{"formula": "Nb₇In₂C₆", "sg": "R3̄m, no. 166", "case": "helium at an interstitial site", "xc": "DFT (r2SCAN)", "binding energy of one added He atom [eV]": -2.22, "volume that one added He atom takes up [Å³]": 5.1, "change of the cell's net moment with one He atom added [μB]": 0.00}
{"formula": "CuGeSiP3", "sg": "Cm", "case": "(100) surface", "xc": "r2SCAN+rVV10", "surface energy [J/m²]": 1.15}
{"formula": "PtSi", "sg": "Cmcm, no. 63", "xc": "DFT (r2SCAN)", "elastic constant (C11) [GPa]": 106, "elastic constant (C12) [GPa]": 114, "elastic constant (C13) [GPa]": 100, "elastic constant (C22) [GPa]": 359, "elastic constant (C23) [GPa]": 168, "elastic constant (C33) [GPa]": 303}
{"formula": "CuPtO₂", "sg": "Pmmm, no. 47", "xc": "r2SCAN+U", "interband ε2 (0.5 eV)": 13, "interband ε2 (0.75 eV)": 6.2, "interband ε2 (1 eV)": 2.7, "interband ε2 (1.25 eV)": 9.0, "interband ε2 (1.5 eV)": 4.4, "interband ε2 (2 eV)": 6.0}
{"formula": "SnAs₂O₇", "sg": "P2₁/c, no. 14", "xc": "hybrid DFT (HSE06)", "computed band gap [eV]": 4.79}
{"formula": "Cu₅Te₂S₂", "sg": "C2/m, no. 12", "xc": "DFT (r2SCAN)", "volume [Å³ per atom]": 19.5}
{"formula": "HfPt₂S₂Se₄", "sg": "P3m1, no. 156", "case": "neutral selenium vacancy defect (site 3 of 4), vs. pure elements, 36 atoms/cell", "xc": "HSE06+D3(BJ)", "remark": "doubtful: it includes the strain energy of another functional's geometry", "defect formation energy [eV]": 2.54}
{"formula": "amorphous As24Te76", "xc": "a learned potential", "density [g/cm³]": 5.637, "number density [atoms/nm³]": 29.531, "mean coordination": 2.557}
{"formula": "Ag₄In₅Ga₂", "sg": "P1̄, no. 2", "xc": "DFT (r2SCAN)", "remark": "metallic, and in good metals electrons carry most of the heat", "bulk over shear modulus": 4.66, "longitudinal sound speed [km/s]": 3.06, "transverse sound speed [km/s]": 1.25, "mean sound speed [km/s]": 1.42, "Debye temperature [K]": 153, "minimum lattice thermal conductivity [W/(m K)]": 0.41}
{"formula": "Ag₂HgICl₃", "sg": "Cm, no. 8", "xc": "r2SCAN+rVV10", "energy above hull [meV/atom]": 23, "cohesive energy [eV/atom]": 2.40, "density [g/cm³]": 6.01, "formation energy with spin-orbit coupling [eV/atom]": -0.606}
{"formula": "β-FeB", "xc": "hybrid DFT (HSE06)", "remark": "doubtful", "lowest optical phonon at the zone centre (negative if imaginary) [cm⁻¹]": 184.5}
{"formula": "protactinium(101) on a SrCaSi(001) substrate", "xc": "r2SCAN+rVV10", "shortest distance across [Å]": 3.09, "interface dipole [eV]": 1.54}
{"formula": "Li₂MgW₂O₈", "sg": "P1̄, no. 2", "xc": "DFT (r2SCAN)", "mean Bader basin volume (Li) [Å³]": 3.0, "mean Bader basin volume (Mg) [Å³]": 4.7, "mean Bader basin volume (W) [Å³]": 9.0, "mean Bader basin volume (O) [Å³]": 13.4}
{"formula": "(O₂)PdF₅", "sg": "P1, no. 1", "xc": "r2SCAN+rVV10", "site moments (Pd) [μB]": -0.05}
{"formula": "CdIn₄P₄Se", "sg": "R3m, no. 160", "case": "selenium-site nitrogen, Δμ at the growth limit of lowest defect ΔHf", "xc": "r2SCAN+rVV10 with HSE06 band edges", "formation energy with Fermi level at valence band top (charge 0) [eV]": 2.70, "formation energy with Fermi level at valence band top (charge -1) [eV]": 2.76}
{"formula": "K₃H₂I", "sg": "P3̄m1, no. 164", "xc": "r2SCAN+rVV10", "energy of formation [eV per atom]": -0.72}